[r2SCAN + SOC] Pb3FeF9·H2O (P-1): magnetic anisotropy constant = 0.040 MJ/m³, magnetic anisotropy energy = 0.053 meV per magnetic atom
[r2SCAN + SOC] MnCa4F10 (R-3m): magnetic anisotropy constant = 0.022 MJ/m³, magnetic anisotropy energy = 0.027 meV per magnetic atom
[r2SCAN + SOC] Ru4VZr5 (P4/mmm): magnetic anisotropy constant = 0.080 MJ/m³, magnetic anisotropy energy = 0.088 meV per magnetic atom
[r2SCAN + SOC] MnMo3B4 (Pmm2): magnetic anisotropy constant = 0.30 MJ/m³, magnetic anisotropy energy = 0.15 meV per magnetic atom, magnetic anisotropy field = 1.9 T, magnetic hardness parameter = 1.52, bound on the energy product = 33 kJ/m³, spin magnetisation = 0.40 T
[r2SCAN + SOC] IrFe4MnSi2 (P-4m2): magnetic anisotropy constant = 2.66 MJ/m³, magnetic anisotropy energy = 0.31 meV per magnetic atom, magnetic anisotropy field = 4.5 T, magnetic hardness parameter = 1.22, bound on the energy product = 445 kJ/m³, spin magnetisation = 1.50 T
[r2SCAN + SOC] magnesium manganite (I41/a): magnetic anisotropy constant = -2.30 MJ/m³, magnetic anisotropy energy = -0.54 meV per magnetic atom
[r2SCAN + SOC] MnY2Ge3 (Pmm2): magnetic anisotropy constant = 0.42 MJ/m³, magnetic anisotropy energy = 0.33 meV per magnetic atom, magnetic anisotropy field = 3.2 T, magnetic hardness parameter = 2.19, bound on the energy product = 22 kJ/m³, spin magnetisation = 0.33 T
[r2SCAN + SOC] Cr2CaP2 (I4/mmm): magnetic anisotropy constant = 0.32 MJ/m³, magnetic anisotropy energy = 0.087 meV per magnetic atom
[r2SCAN + SOC] Ir2NiMn (P4/mmm): magnetic anisotropy constant = -16.2 MJ/m³, spin magnetisation = 0.73 T
[r2SCAN + SOC] Ga2Pd3Mn (P4/mmm): magnetic anisotropy constant = -0.22 MJ/m³, magnetic anisotropy energy = -0.12 meV per magnetic atom
[r2SCAN + SOC] KAg3Mn(CN)6 (P312): magnetic anisotropy constant = -0.016 MJ/m³, magnetic anisotropy energy = -0.032 meV per magnetic atom
[r2SCAN + SOC] Ir9FeW2 (P4/mmm): magnetic anisotropy constant = 1.63 MJ/m³, magnetic anisotropy energy = 1.7 meV per magnetic atom